Simulation summary

- KZn2BSe3Cl2 (R32): HSE06+BSE ground-state direct-exciton binding energy 0.570 eV, lowest optically allowed excitonic transition energy 2.971 eV, refractive index at 589 nm including excitonic effects 2.325